r²SCAN gives V12MoSi3 (Pmmm, No. 47) an elastic constant (C44) of 94.3 GPa, an elastic constant (C55) of 81.2 GPa and an elastic constant (C66) of 85.2 GPa.

r²SCAN gives phase II CsNO3 an elastic constant (C15) of 1.2 GPa.